Crystal	Space group	Theory	Result
tetragonal PbSiAs2	I-42d, No. 122	mBEEF	conventional cell volume 407.0 Å³; number of atoms in the cell 16; volume per atom 25.43 Å³
LiBaHgGaPo4	I-4	HSE06+D3	unit cell volume 521.8 Å³; number of atoms in the cell 16
RbNaMg2As2	P4mm	TPSS	unit-cell volume 165.9 Å³; number of formula units Z 1; volume per atom 27.65 Å³
C15 ZrFe2	Fd-3m, No. 227	PBEsol	conventional cell volume (24 atoms) 333.5 Å³
In3GaSb3As	Pm	HISS+SOC	unit cell volume 262.2 Å³; number of formula units Z 1
hexagonal Y5Sn3	P63/mcm, No. 193	HSEsol	unit cell volume (Z = 2) 443.2 Å³; volume per atom 27.70 Å³
MgIrAl	P-62m	r2SCAN	unit-cell volume 146.2 Å³; number of formula units Z 3
Sr2VN3	C2/c	r2SCANh	volume of the conventional unit cell (Z = 8) 766.1 Å³
orthorhombic TaNbN2	Imm2, No. 44	PET-MAD-S 1.6+D3(BJ) (machine-learned potential)	unit cell volume 85.79 Å³; number of formula units Z 2; volume per atom 10.72 Å³
trigonal Co2ZrSi6	P-3m1, No. 164	PBEsol	unit cell volume (Z = 1) 130.1 Å³
tetragonal Ti2AuCu	P4mm, No. 99	MACE-MPA-0 (machine-learned potential)	cell volume 62.59 Å³; number of atoms in the cell 4; volume per atom 15.65 Å³
CaIn2O4	Fd-3m	MS0	unit-cell volume 811.3 Å³; number of atoms in the cell 56
zinc-blende SiSn	-	GFN1-xTB (tight binding)	cell volume (8 atoms) 219.5 Å³; volume per atom 27.44 Å³
trigonal HgSiN2	P3m1, No. 156	MACE-MPA-0 (machine-learned potential)	unit cell volume (Z = 1) 50.08 Å³
orthorhombic BaPdSi3	Fmm2, No. 42	HSE06	cell volume V 393.8 Å³; number of formula units Z 4
orthorhombic LaGaO3	Pnma	HSE06	unit cell volume 236.0 Å³; number of formula units Z 4
rhombohedral Zr2BiAs	R-3m, No. 166	r2SCAN	volume of the unit cell (hexagonal axes, Z = 3) 280.0 Å³
W2MoSe4Te2	P3m1	r2SCAN+D3(BJ)	cell volume 204.5 Å³; number of atoms in the cell 9
TiPdAl	P63/mmc	vdW-DF3-opt1	volume of the conventional unit cell 90.48 Å³; number of atoms in the cell 6
Ga3PAsSb	Imm2	MACE-MPA-0 (machine-learned potential)	volume of the unit cell 294.7 Å³; number of formula units Z 2
monoclinic MnFeP2	P21/m, No. 11	r2SCAN	unit cell volume 94.64 Å³; number of formula units Z 2; volume per atom 11.83 Å³
orthorhombic HoCoGe	Pnma, No. 62	r2SCAN	cell volume V (12 atoms) 208.1 Å³
tetragonal Fe2CoAu	P4/nmm, No. 129	r2SCAN	cell volume V (8 atoms) 105.5 Å³
Rb2ZrCl2I4	C2/m	HSE06	unit-cell volume (Z = 2) 726.9 Å³